Calculated properties

CaPdAuGa2 (I-4m2) was studied in r2SCAN, where its volume of the unit cell equals 196.4 Å³ and its number of atoms in the cell equals 10.